## Al2AsBP2 [P3m1, no. 156]
PET-MAD-S 1.6+D3(BJ) (machine-learned potential) results
unit cell volume: 108.6 Å³
number of formula units Z: 1